Simulation summary

DFT-r2SCAN run on Pd4Sb (P-1) finished: DOS at the Fermi level (SOC included) = 0.46 per eV per atom
DFT-r2SCAN run on lanthanum platinum gallium silicide (La2Pt4GaSi3) (P-4m2) finished: DOS at the Fermi level (SOC included) = 0.47 per eV per atom
DFT-r2SCAN run on intermetallic Zr5ZnSn3 (P6_3/mcm) finished: DOS at the Fermi level (SOC included) = 0.67 per eV per atom
DFT-r2SCAN run on Sc8As3PTe4 (R-3m) finished: DOS at the Fermi level (SOC included) = 0.47 per eV per atom